Simulation summary

BiSn₃Ag₄Sr₂ in P4̄m2
functional: DFT-r2SCAN
Sr 4d contribution to N(E_F) in states per eV per Sr atom: 0.36
Ag 4d contribution to N(E_F) in states per eV per Ag atom: 0.079
Sn 5s contribution to N(E_F) in states per eV per Sn atom: 0.052
Sn 5p contribution to N(E_F) in states per eV per Sn atom: 0.64
Bi 6s contribution to N(E_F) in states per eV per Bi atom: 0.042
Bi 6p contribution to N(E_F) in states per eV per Bi atom: 0.46

Li2Mg2NiIrSn2 in P-4m2
functional: DFT-r2SCAN
Ni 3d contribution to N(E_F) in states per eV per Ni atom: 0.51
Ir 5d contribution to N(E_F) in states per eV per Ir atom: 0.60
Sn 5s contribution to N(E_F) in states per eV per Sn atom: 0.038
Sn 5p contribution to N(E_F) in states per eV per Sn atom: 0.57

K2MgU2Te6 in C2/m
functional: r2SCAN+rVV10
U 6d contribution to N(E_F) in states per eV per U atom: 0.045
U 5f contribution to N(E_F) in states per eV per U atom: 0.65
Te 5s contribution to N(E_F) in states per eV per Te atom: 0.003
Te 5p contribution to N(E_F) in states per eV per Te atom: 0.041

Nb₄SiC₂S in P6̄m2
functional: DFT-r2SCAN
Nb 4d contribution to N(E_F) in states per eV per Nb atom: 0.66
Si 3p contribution to N(E_F) in states per eV per Si atom: 0.22
C 2p contribution to N(E_F) in states per eV per C atom: 0.098
S 3p contribution to N(E_F) in states per eV per S atom: 0.13

Bi₄Ti₇ in C2/m
functional: DFT-r2SCAN
Ti 3d contribution to N(E_F) in states per eV per Ti atom: 0.83
Bi 6s contribution to N(E_F) in states per eV per Bi atom: 0.008
Bi 6p contribution to N(E_F) in states per eV per Bi atom: 0.13

ZnIr₃Hf₄ in I4/mmm
functional: DFT-r2SCAN
Hf 5d contribution to N(E_F) in states per eV per Hf atom: 0.44
Ir 5d contribution to N(E_F) in states per eV per Ir atom: 0.32
Zn 3d contribution to N(E_F) in states per eV per Zn atom: 0.003

ZnFeCaP in P4/nmm
functional: DFT-r2SCAN
Ca 3d contribution to N(E_F) in states per eV per Ca atom: 0.43
Fe 3d contribution to N(E_F) in states per eV per Fe atom: 0.82
Zn 3d contribution to N(E_F) in states per eV per Zn atom: 0.007
P 3p contribution to N(E_F) in states per eV per P atom: 0.15

Mg2TiPt3 in P4/mmm
functional: DFT-r2SCAN
Ti 3d contribution to N(E_F) in states per eV per Ti atom: 1.01
Pt 5d contribution to N(E_F) in states per eV per Pt atom: 0.20

ZrAsSe in Immm
functional: DFT-r2SCAN
Zr 4d contribution to N(E_F) in states per eV per Zr atom: 0.21
As 4s contribution to N(E_F) in states per eV per As atom: 0.003
As 4p contribution to N(E_F) in states per eV per As atom: 0.12
Se 4p contribution to N(E_F) in states per eV per Se atom: 0.053

Au₃Mg₅Sr₂ in Cmc2₁
functional: DFT-r2SCAN
Sr 4d contribution to N(E_F) in states per eV per Sr atom: 0.87
Au 5d contribution to N(E_F) in states per eV per Au atom: 0.044

Ti₄C₃N in R3̄m
functional: DFT-r2SCAN
Ti 3d contribution to N(E_F) in states per eV per Ti atom: 0.27
C 2p contribution to N(E_F) in states per eV per C atom: 0.083
N 2p contribution to N(E_F) in states per eV per N atom: 0.074

AgPt₂Ni in R3̄m
functional: DFT-r2SCAN
Ni 3d contribution to N(E_F) in states per eV per Ni atom: 0.87
Pt 5d contribution to N(E_F) in states per eV per Pt atom: 0.64
Ag 4d contribution to N(E_F) in states per eV per Ag atom: 0.061

Al₃CuY₄ in P4/mmm
functional: DFT-r2SCAN
Y 4d contribution to N(E_F) in states per eV per Y atom: 0.79
Cu 3d contribution to N(E_F) in states per eV per Cu atom: 0.22
Al 3p contribution to N(E_F) in states per eV per Al atom: 0.27

LaFe4Si in Cmmm
functional: DFT-r2SCAN
La 5d contribution to N(E_F) in states per eV per La atom: 0.49
La 4f contribution to N(E_F) in states per eV per La atom: 0.058
Fe 3d contribution to N(E_F) in states per eV per Fe atom: 0.51
Si 3p contribution to N(E_F) in states per eV per Si atom: 0.23

Au₂Pd in I4/mmm
functional: DFT-r2SCAN
Pd 4d contribution to N(E_F) in states per eV per Pd atom: 0.49
Au 5d contribution to N(E_F) in states per eV per Au atom: 0.11

Al₃RhTa₂ in P6₃/mmc
functional: DFT-r2SCAN
Ta 5d contribution to N(E_F) in states per eV per Ta atom: 0.98
Rh 4d contribution to N(E_F) in states per eV per Rh atom: 0.70
Al 3p contribution to N(E_F) in states per eV per Al atom: 0.16

AgSb2 in P-3m1
functional: r2SCAN+rVV10
Ag 4d contribution to N(E_F) in states per eV per Ag atom: 0.047
Sb 5s contribution to N(E_F) in states per eV per Sb atom: 0.046
Sb 5p contribution to N(E_F) in states per eV per Sb atom: 0.42

Au₄Pd₅Mg₄ in I4/m
functional: DFT-r2SCAN
Pd 4d contribution to N(E_F) in states per eV per Pd atom: 0.25
Au 5d contribution to N(E_F) in states per eV per Au atom: 0.072

Ga₁₂NiLa₂ in P4/nbm
functional: DFT-r2SCAN
La 5d contribution to N(E_F) in states per eV per La atom: 0.30
La 4f contribution to N(E_F) in states per eV per La atom: 0.12
Ni 3d contribution to N(E_F) in states per eV per Ni atom: 0.31
Ga 4s contribution to N(E_F) in states per eV per Ga atom: 0.050
Ga 4p contribution to N(E_F) in states per eV per Ga atom: 0.15

BaCu2Al5 in Immm
functional: DFT-r2SCAN
Ba 5d contribution to N(E_F) in states per eV per Ba atom: 0.35
Cu 3d contribution to N(E_F) in states per eV per Cu atom: 0.065
Al 3p contribution to N(E_F) in states per eV per Al atom: 0.22

InPdY in P6̄2m
functional: DFT-r2SCAN
Y 4d contribution to N(E_F) in states per eV per Y atom: 1.09
Pd 4d contribution to N(E_F) in states per eV per Pd atom: 0.18
In 5s contribution to N(E_F) in states per eV per In atom: 0.027
In 5p contribution to N(E_F) in states per eV per In atom: 0.77

Cu₃SbS₂ in C2/m
functional: DFT-r2SCAN
Cu 3d contribution to N(E_F) in states per eV per Cu atom: 0.35
Sb 5s contribution to N(E_F) in states per eV per Sb atom: 0.026
Sb 5p contribution to N(E_F) in states per eV per Sb atom: 0.70
S 3p contribution to N(E_F) in states per eV per S atom: 0.55

copper germanide in I4/mmm
functional: DFT-r2SCAN
Cu 3d contribution to N(E_F) in states per eV per Cu atom: 0.097
Ge 4s contribution to N(E_F) in states per eV per Ge atom: 0.076
Ge 4p contribution to N(E_F) in states per eV per Ge atom: 0.46

Sn₃AlPd₄Sr₂ in P4̄m2
functional: DFT-r2SCAN
Sr 4d contribution to N(E_F) in states per eV per Sr atom: 0.54
Pd 4d contribution to N(E_F) in states per eV per Pd atom: 0.27
Al 3p contribution to N(E_F) in states per eV per Al atom: 0.63
Sn 5s contribution to N(E_F) in states per eV per Sn atom: 0.052
Sn 5p contribution to N(E_F) in states per eV per Sn atom: 0.63